DFT results

At the r2SCAN with HSE06's shift level, amorphous Si64B24Ca12 oxynitride with 33% N (remark: a learned potential made the glass) shows a calculated Tauc gap of 5.320 eV and an index of refraction at 633 nm of 1.658.